Simulation summary

When LiTiO(AsO4) (space group Pnma) is calculated with r²SCAN, the magnitude of the Ti quadrupole coupling constant is 26.2 MHz, the max. NQR freq. (Ti) is 5.62 MHz, the EFG Vzz (As) is 1.17 ×10²¹ V/m², the asymmetry parameter of the electric field gradient at As is 0.71, the magnitude of the As quadrupole coupling constant is 8.83 MHz and the max. NQR freq. (As) is 4.78 MHz.

We ran LDA on LiCu2VSe3S (space group Cm) and found that its G_Hill is 11.90 GPa, its Young's modulus E in the Hill approximation is 31.40 GPa, its highest Γ-point phonon frequency of the simulation cell is 469.7 cm⁻¹, its mixing enthalpy with respect to P-42m LiCu2VSe4 and P-42m LiCu2VS4 is -2.818 meV atom⁻¹, its Poisson's ratio (Hill) is 0.320 and its longitudinal acoustic velocity (polycrystalline average) is 3.173 km/s.

When holes in O3-NaScO2 is calculated with r²SCAN+SOC, the 600 K Seebeck coefficient when doped to 1e+18 carriers per cubic centimeter is 808 μV K⁻¹, the 600 K Seebeck coefficient when doped to 1e+19 carriers per cubic centimeter is 610 μV K⁻¹, the 600 K Seebeck coefficient when doped to 1e+20 carriers per cubic centimeter is 413 μV K⁻¹ and the 600 K Seebeck coefficient when doped to 1e+21 carriers per cubic centimeter is 224 μV K⁻¹.

We ran r²SCAN on BaPtZn2P (space group I4mm, #107) and found that its density of states at the Fermi energy including spin-orbit interaction is 0.31 per eV per atom.

When Ba8Ga10O5(BO3)12 (space group P-1, #2) is calculated with r²SCAN, the energy above the convex hull is 0.0 meV atom⁻¹, the cohesive energy is 5.96 eV/atom and the theoretical density is 4.49 g/cm³.

When lanthanum copper oxytelluride (LaCuOTe) (space group P4/nmm, #129) (gap: HSE06, wavelength: 589, thickness: 500) is calculated with r²SCAN with spin-orbit coupling, by independent particles and with the shift to HSE06's gap, at long wavelengths, the long-wavelength refractive index (IPA + SOC) is 2.74 and the static birefringence Δn (IPA, with SOC) is 0.080.

We ran r²SCAN on Rb2Tl3PuO6 (space group C2/m) and found that its b-axis hole mass mh,b is 0.80 mₑ, its hole effective mass mh* at 3° from the (001) normal is 1.5 mₑ and its hole band mass in a direction inclined at 3° to [100] is 1.9 mₑ.

When La2NiN3 (space group Immm, #71) is calculated with r²SCAN, the N 2p electron count per atom (filled states) is 3.9 and the occupied N 2p band centre relative to EF is -2.37 eV.